DFT results

* AlNdTeO6 in P-31c, no. 163: r2SCAN meta-GGA mean atomic volume 12.6 Å3/atom